{"formula": "zinc-blende GaP", "case": "complex of a silicon-on-gallium substitution and a magnesium-on-gallium substitution (Si_{Ga}–Mg_{Ga})", "xc": "HSE", "remark": "shallow levels aren't counted", "charge state stable across the entire band gap [e]": 0}
{"formula": "zinc-blende GaAs", "case": "complex of the hydrogen interstitial and a beryllium-on-gallium substitution (H_{i}–Be_{Ga})", "xc": "HSE", "remark": "shallow levels aren't counted", "charge state stable across the entire band gap [e]": 0}
{"formula": "2H-WSe2", "sg": "P63/mmc", "case": "Cl on Se's site next to Ta on W's site", "xc": "HSE", "remark": "shallow levels aren't counted", "charge state stable across the entire band gap [e]": 0}
{"formula": "monoclinic InGaZnO4", "sg": "P2/m", "case": "complex of a silicon-on-gallium substitution and an aluminum-on-gallium substitution (Si_{Ga}–Al_{Ga}), compositionally ordered alloy", "xc": "HSE", "remark": "shallow levels aren't counted", "charge state stable across the entire band gap [e]": 1}
{"formula": "beta-Ga2O3", "case": "complex of a silicon-on-gallium substitution and a silicon-on-gallium substitution (Si_{Ga}–Si_{Ga})", "xc": "HSE", "remark": "shallow levels aren't counted", "charge state stable across the entire band gap [e]": 2}
{"formula": "diamond cubic Si", "sg": "Fd-3m", "case": "complex of a silicon self-interstitial and selenium at a substitutional site (Si_{i}–Se_{Si})", "xc": "HSE", "remark": "Se_Si–Si_i(0) has rearranged away from the named sites; shallow levels aren't counted", "charge state stable across the entire band gap [e]": 0}